{"compound": "Na2ZnSiSe4", "space_group": "P-3m1", "method": "PBE+D3(BJ)", "cell volume V [Å³]": 193.2, "number of formula units Z": 1, "volume per atom [Å³]": 24.15}
{"compound": "Bi1 K2 Na1", "space_group": "P6_3/mmc, #194", "method": "DFT-PBEsol", "cell volume V [Å³]": 310.5, "number of formula units Z": 2, "volume per atom [Å³]": 38.82}
{"compound": "ordered Sc0.5Ga0.5N", "space_group": "R-3m, #166", "method": "SevenNet-0 (machine-learned potential)", "cell volume V (hexagonal axes) [Å³]": 252.5, "number of atoms in the cell": 24, "volume per atom [Å³]": 10.52}
{"compound": "Ca1 Ga2 Zn2", "space_group": "P4/nmm, #129", "method": "DFT-PBE", "cell volume V (10 atoms) [Å³]": 195.2}
{"compound": "Al1 Ca2 O6 Ru1", "space_group": "Fm-3m, #225", "method": "DFT-HSE06", "remark": "not the ground state", "cell volume V (Z = 4) [Å³]": 431.5}
{"compound": "Ba1 Hf2 O6 Sr1", "space_group": "P4/mmm, #123", "method": "DFT (LDA)", "cell volume V [Å³]": 136.5, "number of formula units Z": 1}
{"compound": "LaRu4Sb12", "space_group": "Im-3", "method": "r2SCAN+rVV10", "cell volume V (34 atoms) [Å³]": 807.5, "volume per atom [Å³]": 23.75}
{"compound": "P2 Se3 Sn6 Te1", "space_group": "C2/m, #12", "method": "r2SCAN+rVV10", "cell volume V [Å³]": 612.0, "number of atoms in the cell": 24, "volume per atom [Å³]": 25.50}
{"compound": "NiCu5Al2", "space_group": "R-3m", "method": "EAM (force field)", "cell volume V (hexagonal axes) [Å³]": 314.3, "number of formula units Z": 3}
{"compound": "Ni2AgAl", "space_group": "Fmmm", "method": "SevenNet-0 (machine-learned potential)", "cell volume V [Å³]": 209.5, "number of atoms in the cell": 16, "volume per atom [Å³]": 13.09}
{"compound": "Ir1 Mg1 Sc1 Sn1", "space_group": "F-43m, #216", "method": "MS0", "cell volume V [Å³]": 280.7, "number of formula units Z": 4, "volume per atom [Å³]": 17.54}
{"compound": "Ir1 O6 Sn2", "space_group": "P4_2/mnm, #136", "method": "r2SCAN+rVV10", "cell volume V [Å³]": 209.0, "number of formula units Z": 2}
{"compound": "Cl2 I4 Ir1 Rh1", "space_group": "C2, #5", "method": "r2SCAN+rVV10", "cell volume V [Å³]": 486.2, "number of formula units Z": 2, "volume per atom [Å³]": 30.39}
{"compound": "SnPb2SiGe4", "space_group": "Amm2", "method": "DFT (LDA)", "cell volume V [Å³]": 422.1, "number of formula units Z": 2}
{"compound": "Hf1 I6 In2", "space_group": "P2_1/c, #14", "method": "r2SCAN+rVV10", "cell volume V (Z = 2) [Å³]": 699.7}
{"compound": "Fe5 Ga2 Si1", "space_group": "I4/mmm, #139", "method": "DFT-PBEsol", "cell volume V (16 atoms) [Å³]": 174.7}
{"compound": "In1 Rh1 Sm1", "space_group": "P-62m, #189", "method": "DFT-r2SCAN", "cell volume V [Å³]": 196.6, "number of formula units Z": 3}
{"compound": "ScAg8", "space_group": "I4/mmm", "method": "PET-OMat-S (machine-learned potential)", "cell volume V [Å³]": 327.6, "number of formula units Z": 2}
{"compound": "scheelite-type zirconium germanate", "method": "PET-OMAD-S (machine-learned potential)", "cell volume V (Z = 4) [Å³]": 249.3, "volume per atom [Å³]": 10.39}
{"compound": "A15 Nb3Rh", "method": "BLYP", "cell volume V [Å³]": 143.5, "number of formula units Z": 2}
{"compound": "Mo1 Pd3", "space_group": "I4/mmm, #139", "method": "PET-MAD-S 1.6 (machine-learned potential)", "cell volume V (8 atoms) [Å³]": 118.7, "volume per atom [Å³]": 14.83}
{"compound": "Ti1 V2 W1", "space_group": "Immm, #71", "method": "DFT-PBEsol", "cell volume V (Z = 2) [Å³]": 115.6}
{"compound": "tetragonal silver gallium sulfide", "method": "PBE+D3", "cell volume V [Å³]": 340.2, "number of atoms in the cell": 16}
{"compound": "Bi10 Pb13 Te15", "space_group": "Cm, #8", "method": "r2SCAN+rVV10", "cell volume V [Å³]": 2617, "number of atoms in the cell": 76}